Simulation summary

beta-Zn2V2O7, +5.4% [010]/[100] shear strain by DD-RSH-CAM => calculated E_g 5.4 eV
NaY2US6 [R3, #146] by HSE06 => calculated E_g 2.8 eV